Simulation summary

According to r²SCAN shifted to the HSE06 gap, Gd2Zn2SbAsO2 [P4mm] has a RI at 589 nm (polarization ⊥ c) of 3.90 and a refractive index n in the crystallographic c direction at λ = 589 nm of 3.59. At the r²SCAN+rVV10 level, a triclinic C6H4AgN5(122) slab [P-1] (AgCN5H3 termination above C5H, from the bulk band edges) shows a surface electron affinity (EA) of 2.99 eV. At the r²SCAN level, Sr2RuGa6 [P-3m1] shows a ρλ along the worst axis of 27.9 ×10⁻¹⁶ Ω m². According to r²SCAN+rVV10, Sr2LaPaAs4 [P2/m] has a VB1–VB2 splitting of 0.20 eV. According to r²SCAN, orthorhombic CuAlSn2 [Cmce] has a ρ_calc of 6.49 g/cc, a ΔE vs. competing phases of 99 meV per atom, an E_coh of 3.52 eV per atom and a density of states at the Fermi level of 0.38 per eV per atom. According to r²SCAN, tetragonal Hf2NbRh [P4/mmm] has a ρλ along the worst axis of 9.28 ×10⁻¹⁶ Ω m². According to PET-OMAD-S (machine-learned potential), A15 Nb3Ir has an E_f of -0.41 eV per atom. At the r²SCAN+rVV10 with HSE06 band edges level, Si vacancy in SiSe2 [P21/c] (site 4e at 0.16 0.15 0.28) (remark: further charges may be stable) shows a transition level ε(−/0) measured from the VBM of 2.18 eV, a transition level ε(−/0) measured down from the CBM of 0.91 eV, a transition level ε(2−/−) measured from the VBM of 2.18 eV and a transition level ε(2−/−) measured down from the CBM of 0.91 eV. According to r²SCAN+rVV10, monoclinic CsCu2OsCl8 [C2/m] has a theoretical band gap including spin-orbit coupling of 0.00 eV. At the r²SCAN level, hexagonal RhAuZn [P6_3/mmc] shows an atomic volume of 14.9 Å^3/atom. According to r²SCAN, a trigonal BaAl2Si2O8(10-11) slab [P-3] (AlO termination above O) has a surface energy per unit area of 0.93 J/m2. According to r²SCAN+rVV10, cubic ordered CdTe0.25Se0.75 [P-43m] has a phononic thermal conductivity κ_ph parallel to the crystallographic a axis at 300 K from the BTE at the r2SCAN level of 3.86 W m-1 K-1, a κ_lat,b (300 K, BTE, r2SCAN) of 3.86 W m-1 K-1, a lattice contribution to the c-axis thermal conductivity at 300 K from Boltzmann transport theory at the r2SCAN level of 3.86 W m-1 K-1, a Λ_50 at 300 K (phonon BTE, r2SCAN) of 80.4 nm, a Tr(κ_L)/3 of the isotopically pure material at 300 K (BTE, r2SCAN functional) of 3.90 W m-1 K-1 and a 4-phonon to total scattering rate ratio for heat-carrying modes (phonon BTE, r2SCAN, 300 K) of 32.2 %. At the r²SCAN level, trigonal MgZrTeO6 [P-31c] shows a principal component of the electric field gradient at the magnesium site of 0.32 ×10²¹ V/m², an EFG asymmetry (Mg) of 0.00, a magnitude of C_Q(Mg) of 1.54 MHz, a max. NQR freq. (Mg) of 0.463 MHz, a principal component of the electric field gradient at the zirconium site of 10.6 ×10²¹ V/m² and an EFG asymmetry (Zr) of 0.00. At the LDA level, tetragonal Mg2ZnSeTe2 [I-4m2] shows an electron effective mass of 0.13 m₀. At the r²SCAN level, tetragonal Hf3Si2 [P4/mbm] shows an absorptive part ε_2 of the interband dielectric function averaged from 800 to 2500 nm of 29. According to HSE, tetragonal CuInTe2 (110) deposited on tetragonal AgGaTe2 (110) (remark: not checked against measurements) has a valence band offset of CuInTe2 with respect to AgGaTe2 of 0.19 eV and a conduction band offset of CuInTe2 with respect to AgGaTe2 of -0.04 eV. At the r²SCAN+U level, AlCr2VO6 [R3] (at 300 K) shows a median phonon mean free path for heat conduction of 69 nm, a median v_g of heat-carrying phonons of 4.8 km s⁻¹ and a median lifetime of heat-carrying phonons of 13 ps. At the PBEsol+DMFT level, BaSrCaFeO6 [F-43m] shows a max. long-lived d moment (PM state) of 2.649 μ_B and a largest instantaneous d-shell magnetic moment of 2.958 μ_B. According to r²SCAN with HSE06 band edges, a hafnium interstitial in triclinic ordered Hf0.75Zr0.25O2 [P-1] has a transition level ε(3+/4+) measured from the VBM of 3.29 eV, a transition level ε(3+/4+) measured down from the CBM of 2.22 eV, a transition level ε(2+/3+) measured from the VBM of 3.86 eV, a transition level ε(2+/3+) measured down from the CBM of 1.65 eV, a transition level ε(+/2+) measured from the VBM of 4.16 eV and a transition level ε(+/2+) measured down from the CBM of 1.35 eV. At the r²SCAN level, rhombohedral Hf2N [R-3m] shows an interband ε_2 at 3 eV of 10 and an interband ε_2 at 5 eV of 5.2. According to r²SCAN, Sc3C4 [P4/mnc] (at 600 K) has a wavenumber below which vibrational modes carry 50% of the heat current of 93 cm^-1 and a wavenumber below which vibrational modes carry 90% of the heat current of 177 cm^-1. At the r²SCAN level, hexagonal MnIrGe [P-62m] shows a magnetic moment per atom of 0.00 Bohr magnetons per atom. At the r²SCAN level, rhombohedral Sr2CuO2Cl [R-3m] (T/K = 300) shows a cutoff frequency for 50% of the phonon heat transport in 100 nm grains of 74 cm^-1 and a cutoff frequency for 90% of the phonon heat transport in 100 nm grains of 164 cm^-1. According to r²SCAN+U, rhombohedral Zn5Co2O8 [R3m] has an E_f of -1.46 eV per atom. According to r²SCAN + SOC, orthorhombic MgNb2O4 [Pbcm] has an intrinsic σ/τ at 900 K of 0.00092 ×10¹⁸ per Ω m s. According to r²SCAN, orthorhombic Ag2UW2O10 [Pnma] has an electron effective mass of 13.00 m₀. At the r²SCAN+rVV10 level, C15H14N4O4 [P-1] shows an electron effective mass of 9.20 m₀. According to r²SCAN+rVV10, monoclinic Tl5AtCl4 [C2/m] has a m_h* along b of 0.49 m₀, an effective mass of holes in the [10−1] direction of 0.57 m₀ and a hole effective mass m_h* at 16° to the [101] axis of 0.76 m₀. According to r²SCAN+U, monoclinic MnP4O12 [P2_1] has a Mn atomic magnetic moment μ(Mn) of 2.56 μ_B. According to r²SCAN+rVV10, tetragonal CsAuSe2 [P4/mbm] has a nearest-neighbour bond length d(Au–Se) of 2.49 Å and a nearest-neighbour bond length d(Cs–Se) of 3.68 Å. According to r²SCAN, tetragonal LaPaSi2O8 [I-4m2] has a hole effective mass m_h* in the (001) plane of 1.5 m₀ and a m*_h,∥c of 4.7 m₀. According to r²SCAN, B32 NaIn has a small-sphere absorption in water over the 400–700 nm range of 8.8 μm²/μm³ and a small-sphere absorption in water over the 700–1350 nm range of 3.4 μm²/μm³.